Calculated properties

Calculations on CaS2O3·6H2O in No. 2 with r2SCAN+rVV10 yield an elastic constant C24 of -0.8 GPa, an elastic constant C25 of 1.8 GPa, an elastic constant C26 of 2.3 GPa, an elastic constant C34 of 0.2 GPa, an elastic constant C35 of 6.0 GPa and an elastic constant C36 of -1.0 GPa.